Calculated properties

NiTaGe in Pnma (element: Ge) was studied in r²SCAN, harmonic, at constant volume, where its harmonic heat capacity at 298 K by r2SCAN equals 69.6 J/(mol K).
2H-silver aluminum oxide (AgAlO2) was studied in PET-OMAD-S (machine-learned potential), where its lowest optical phonon at the zone centre (negative if imaginary) equals 52.30 cm⁻¹, its mean linear thermal expansion coefficient at 300 K equals 7.621 10⁻⁶/K, its thermal expansion coefficient across the c axis at 300 K equals 9.652 10⁻⁶/K, its thermal expansion coefficient along the c axis at 300 K equals 3.560 10⁻⁶/K, its mean Grüneisen parameter at 300 K equals 1.323 and its heat capacity at constant pressure at 300 K equals 74.72 J/(mol K).
Within PBEsol, quasi-harmonic to first order, at constant pressure, with the electrons' part, if any, NdRu2B2 in Fddd is found to have a heat capacity at constant pressure at 300 K by PBEsol of 103.5 J/(mol K).
Within PBEsol, Cu3Au-type SnNi3 is found to have a lowest optical phonon at the zone centre (negative if imaginary) of 146.1 cm⁻¹, a mean linear thermal expansion coefficient at 300 K of 11.77 10⁻⁶/K, a mean Grüneisen parameter at 300 K of 2.105, a heat capacity at constant pressure at 300 K of 97.08 J/(mol K) and an entropy at 298.15 K of 124.44 J/(mol K). Measurements on SnNi3 (P63/mmc) find a heat capacity of 23.84 cal/(mol K) (300 K). Measurements on SnNi3 (β') find a standard entropy of 131.4 J/(mol K) (298 K).
Within PET-OMAD-S (machine-learned potential), TaNb in Pm-3m is found to have a mean linear thermal expansion coefficient at 300 K of 8.471 10⁻⁶/K, a mean Grüneisen parameter at 300 K of 1.781, a heat capacity at constant pressure at 300 K of 48.96 J/(mol K) and an entropy at 298.15 K of 81.46 J/(mol K).
TlGaCl4 in I41/a was studied in PBEsol, harmonic, at constant volume, where its harmonic heat capacity at 298 K by PBEsol equals 141.0 J/(mol K).
Tl12PdAc4 in Im-3m was studied in PBEsol, quasi-harmonic to first order, at constant pressure, with the electrons' part, if any, where its heat capacity at constant pressure at 300 K by PBEsol equals 442 J/(mol K).
Rh2BeGe in Fm-3m was studied in PBEsol, harmonic, where its ratio of the lowest phonon gap's upper edge to its lower (1 if there is no gap) by PBEsol equals 1.2, its zero-point energy by PBEsol equals 38.9 meV per atom and its vibrational entropy at 298 K by PBEsol equals 113.6 J/(mol K).
Within PET-OMAD-S (machine-learned potential), zinc-blende cadmium(II) sulfide (CdS) is found to have a mean linear thermal expansion coefficient at 300 K of 3.529 10⁻⁶/K, a mean Grüneisen parameter at 300 K of 0.410, a heat capacity at constant pressure at 300 K of 46.42 J/(mol K) and an entropy at 298.15 K of 72.90 J/(mol K). Experiment gives CdS (P63mc) a Grüneisen parameter of 0.61 (298 K) and a heat capacity of 49.62 J/(mol K) (300 K). Experiment gives CdS (wurtzite, P63mc) a linear thermal expansion coefficient of 4 10⁻⁶/K and a standard entropy of 71 J/(mol K) (298 K).
zinc-blende ZnS was studied in PET-OMAD-S (machine-learned potential), where its mean linear thermal expansion coefficient at 300 K equals 6.241 10⁻⁶/K, its mean Grüneisen parameter at 300 K equals 0.731, its heat capacity at constant pressure at 300 K equals 45.22 J/(mol K) and its entropy at 298.15 K equals 58.96 J/(mol K). Experiment gives ZnS (F-43m) a linear thermal expansion coefficient of 6.2 10⁻⁶/K (zincblende, 300 K), a Grüneisen parameter of -0.14 (zincblende, low-temperature limit, from thermal expansion), a heat capacity of 45.8 J/(mol K) (sphalerite, 293 K) and a standard entropy of 57.7 J/(mol K) (sphalerite, 298.15 K).
Within PET-OMAD-S (machine-learned potential), Al3Ag in P-6m2 is found to have a lowest optical phonon at the zone centre (negative if imaginary) of 75.07 cm⁻¹, a mean linear thermal expansion coefficient at 300 K of 16.73 10⁻⁶/K, a mean Grüneisen parameter at 300 K of 1.949, a heat capacity at constant pressure at 300 K of 95.72 J/(mol K) and an entropy at 298.15 K of 127.80 J/(mol K).
Within PET-OMAD-S (machine-learned potential), ScKO2 in R-3m is found to have an entropy at 298.15 K of 83.48 J/(mol K).